Computed values

At the r2SCAN+U level, monoclinic Li4FeZrO6 (lithium iron zirconium oxide) (C2) shows a unit cell volume of 225.8 Å³ and a number of atoms in the cell of 24.
At the GFN1-xTB (tight binding) level, WMo2VS8 (Pmm2) (remark: doubtful: it relaxed to a cell whose proportions differ from the given one's by over 8%) shows a cell volume of 203.3 Å³, a number of atoms in the cell of 12 and a volume per atom of 16.94 Å³.
At the MACE-MPA-0 (machine-learned potential) level, CdHgZn2S4 (I-42m) shows a unit cell volume (16 atoms) of 371.5 Å³.
At the PET-OMat-S+D3(BJ) (machine-learned potential) level, tetragonal CdGa2PbAs4 (cadmium gallium lead arsenide) (I-42m) shows a unit cell volume (16 atoms) of 419.6 Å³.
According to r²SCAN, tetragonal TiNbMn2 intermetallic (P4/mmm) has a volume of the conventional unit cell of 54.90 Å³ and a number of atoms in the cell of 4.
At the r2SCAN+rVV10 level, Co3Ga2 (P4/mmm) shows a volume of the unit cell of 114.8 Å³ and a number of formula units Z of 2.
According to GFN1-xTB (tight binding), Zr2S3Se (R3m) (remark: doubtful: it relaxed to a cell whose proportions differ from the given one's by over 8%) has a unit cell volume (hexagonal axes) of 391.0 Å³ and a number of formula units Z of 3.
At the GFN1-xTB (tight binding) level, titanium dioxide-B shows a volume of the conventional unit cell of 253.8 Å³ and a number of formula units Z of 8.